Calculated properties

Crystal  Symmetry  Case  Method  Remark  Result  expt.
R32 Ni3Se2(01-12) on R-3c AlF3(10-14)  -  -  r2SCAN+rVV10  this method failed a lab check: work of separation  work of interfacial separation 0.48 J/m^2  -
Pm-3m MgAg(110) on Pnma YScO3(001)  -  -  r2SCAN+rVV10 with HSE06 band edges  this method failed a lab check: a barrier's change between two metals on one substrate  Schottky barrier to the conduction band 2.50 eV; Schottky barrier to the valence band 3.81 eV  -
TiPtAu  I4mm  (110) surface, 9.4 Å film  r2SCAN+SOC  -  DOS within ~0.2 eV of E$_F$ 0.512 states/eV per atom  -
Y(NH$_3$)$_5$(BH$_4$)$_3$  P6$_3$, #173  -  r2SCAN+rVV10  -  ΔH$_f$ -0.4 eV/atom  -
InSb$_3$S$_6$  P2$_1$/m, #11  CB electrons  r2SCAN with spin–orbit coupling  -  (PF/τ)_max (300 K) 8.8 ×10¹⁰ W/(m K² s); (PF/τ)_max (600 K) 14 ×10¹⁰ W/(m K² s); (PF/τ)_max (900 K) 22 ×10¹⁰ W/(m K² s)  -
C15 ZrZn$_2$  Fd$\bar{3}$m, #227  -  LDA  -  ΔH$_f$ -0.3 eV/atom  formation enthalpy = -148 kJ/mol (298 K)
Sr$_5$Ti$_2$N$_6$  C2/c, #15  -  r2SCAN+rVV10  -  cell volume per atom 18 Å³/atom  -
Fe$_9$Ti$_7$O$_{24}$  P1, #1  -  r2SCAN+U  -  shear modulus 56 GPa; modulus of elasticity 154 GPa  -